Calculated properties

Calculations on ScCuSi (P63/mmc) (+1.6% biaxial strain in (0001), no Poisson relaxation) with PET-MAD-S 1.6 (machine-learned potential) yield a lowest optical phonon at the zone centre (negative if imaginary) of -118.9 cm⁻¹.

Calculations on zircon lutetium orthovanadate with PBEsol yield a lowest optical phonon at the zone centre (negative if imaginary) of 89.90 cm⁻¹, a mean lattice thermal conductivity at 300 K of 6.468 W/(m K), a lattice thermal conductivity across the c axis at 300 K of 6.074 W/(m K), a lattice thermal conductivity along the c axis at 300 K of 7.257 W/(m K) and a mean lattice thermal conductivity at 300 K with a single isotope of each element of 6.473 W/(m K). Experiment gives LuVO4 (I41/amd) a thermal conductivity of 9.77 W/(m K) (zircon type, along c) and a thermal conductivity of 8 W/(m K) (single crystal, along c, undoped, approximate literature average).

Calculations on T′-La2CuO4 (I4/mmm) (-1.5% biaxial strain in the (100) plane) with CHGNet 0.3.0 (machine-learned potential) yield a lowest optical phonon at the zone centre (negative if imaginary) of 97.18 cm⁻¹.

Calculations on Al3VO4Cl4 (Fmm2) (with the lattice vectors of Sc3VO4Cl4) with r2SCAN+D3(BJ) yield a lowest optical phonon at the zone centre (negative if imaginary) of 67.94 cm⁻¹.

With PBEsol, we obtain for MnFe2Sn (Fm-3m) (remark: not the ground state) a lowest optical phonon at the zone centre (negative if imaginary) of 212.6 cm⁻¹.

Calculations on MgInAlSe4 (I-4) with r2SCAN yield a lowest optical phonon at the zone centre (negative if imaginary) of 71.29 cm⁻¹, a mean lattice thermal conductivity at 300 K of 6.142 W/(m K), a lattice thermal conductivity across the c axis at 300 K of 5.295 W/(m K), a lattice thermal conductivity along the c axis at 300 K of 7.836 W/(m K) and a mean lattice thermal conductivity at 300 K with a single isotope of each element of 6.269 W/(m K).

With GFN1-xTB (tight binding), we obtain for GeSi3 (P-6m2) a lowest optical phonon at the zone centre (negative if imaginary) of 61.92 cm⁻¹.

With r2SCAN, we obtain for Y2Co2Cu (Immm) (with the lattice vectors of Y2Ir2Cu) (remark: doubtful) a lowest optical phonon at the zone centre (negative if imaginary) of -276.4 cm⁻¹.

With SevenNet-0+D3(BJ) (machine-learned potential), we obtain for CaLaZnSbO6 (Cm) a lowest optical phonon at the zone centre (negative if imaginary) of 76.88 cm⁻¹.

With r2SCAN, we obtain for CsK2P (Fm-3m) (with the lattice vectors of RbK2P) a lowest optical phonon at the zone centre (negative if imaginary) of 82.19 cm⁻¹, a mean electronic relative permittivity of 5.807, a long-wavelength refractive index (mean over directions) of 2.410 and a birefringence (extraordinary less ordinary index) of 0.000.

With r2SCAN+D3(BJ), we obtain for I2Br (C2) (+2% uniaxial strain along [010]) a lowest optical phonon at the zone centre (negative if imaginary) of 28.22 cm⁻¹.

With PET-OMAD-S (machine-learned potential), we obtain for In2NP (P3m1) (at 1.5 GPa) a lowest optical phonon at the zone centre (negative if imaginary) of 29.11 cm⁻¹.

With PBEsol+D3(BJ), we obtain for Al3NP2 (Imm2) a lowest optical phonon at the zone centre (negative if imaginary) of 130.0 cm⁻¹.

With PET-OMat-S (machine-learned potential), we obtain for CaMn3O6 (R3) a lowest optical phonon at the zone centre (negative if imaginary) of 168.5 cm⁻¹.

With r2SCAN+D3(BJ)-ATM, we obtain for AgInI4 (I-4) (3 GPa) a lowest optical phonon at the zone centre (negative if imaginary) of 37.58 cm⁻¹, a mean electronic relative permittivity of 5.125 and a long-wavelength refractive index (mean over directions) of 2.264.

With MACE-MPA-0 (machine-learned potential), we obtain for Sc2S (P4/nmm) a lowest optical phonon at the zone centre (negative if imaginary) of 94.52 cm⁻¹.

Calculations on Nb2Pd (P4/nmm) with r2SCAN yield a lowest optical phonon at the zone centre (negative if imaginary) of 69.57 cm⁻¹.

Calculations on NiAs-type IrSn (P63/mmc) ((11-20) in-plane biaxial strain of +0.5%) with SOGGA yield a lowest optical phonon at the zone centre (negative if imaginary) of 108.0 cm⁻¹.

With r2SCAN+D3(BJ), we obtain for ordered W0.75Mo0.25S0.5Se1.5 (P3m1) (+1.5% biaxial strain in (0001), no Poisson relaxation) a lowest optical phonon at the zone centre (negative if imaginary) of 15.59 cm⁻¹.

With PBEsol, we obtain for ordered HfS0.5Se0.5Te (Imm2) a lowest optical phonon at the zone centre (negative if imaginary) of 54.88 cm⁻¹.

Calculations on In6NP4As (P3m1) with GFN1-xTB (tight binding) yield a lowest optical phonon at the zone centre (negative if imaginary) of 16.15 cm⁻¹.

Calculations on LaPt2Si (R-3m) with PBEsol yield a lowest optical phonon at the zone centre (negative if imaginary) of 85.17 cm⁻¹, a resistivity from phonons at 300 K (in the basal plane) of 13.01 μΩ cm, a resistivity from phonons at 300 K (along c) of 35.38 μΩ cm, an electron-phonon coupling constant λ of 0.388 and an electrons' mean free path at 300 K of 8.311 nm.

With PET-OMAD-S (machine-learned potential), we obtain for RbScO2 (P63/mmc) (under uniaxial strain of +2% in the [1-100] direction) a lowest optical phonon at the zone centre (negative if imaginary) of 66.47 cm⁻¹.

Calculations on SrAuCuSi2 (I-4m2) with HSE06 yield a lowest optical phonon at the zone centre (negative if imaginary) of 73.79 cm⁻¹.

Calculations on Sr4Te3 (R-3m) with PET-MAD-S 1.6 (machine-learned potential) yield a lowest optical phonon at the zone centre (negative if imaginary) of 36.97 cm⁻¹.

With PET-MAD-S 1.6 (machine-learned potential), we obtain for B3N2P (Imm2) a lowest optical phonon at the zone centre (negative if imaginary) of 403.7 cm⁻¹, a mean lattice thermal conductivity at 300 K of 129.6 W/(m K) and a mean lattice thermal conductivity at 300 K with a single isotope of each element of 143.3 W/(m K).

Calculations on ordered Ga1.5Al0.5NAs (Cm) (with the lattice vectors of Ga3AlN2P2) with r2SCAN yield a lowest optical phonon at the zone centre (negative if imaginary) of 52.45 cm⁻¹.

With PBEsol, we obtain for MgGaAlSeS2Te (P1) (+1.6% biaxial strain in (001), no Poisson relaxation) a lowest optical phonon at the zone centre (negative if imaginary) of 70.71 cm⁻¹, a mean electronic relative permittivity of 6.126 and a long-wavelength refractive index (mean over directions) of 2.475.

Calculations on Sn4GeSi3 (R3m) with LDA yield a lowest optical phonon at the zone centre (negative if imaginary) of 32.30 cm⁻¹.

With r2SCAN+D3(BJ), we obtain for Hf2Se3Te (P3m1) (-1.5% uniaxial strain along [1-100]) a lowest optical phonon at the zone centre (negative if imaginary) of 19.87 cm⁻¹.

Calculations on ordered NaCl0.5Br0.5 (P4/mmm) with PBEsol yield a lowest optical phonon at the zone centre (negative if imaginary) of 63.68 cm⁻¹, a mean electronic relative permittivity of 2.748, a long-wavelength refractive index (mean over directions) of 1.658 and a birefringence (extraordinary less ordinary index) of -0.004.

Calculations on Pd3Bi (Pmmn) (on the lattice of Pd3Sn) with r2SCAN yield a lowest optical phonon at the zone centre (negative if imaginary) of 66.85 cm⁻¹.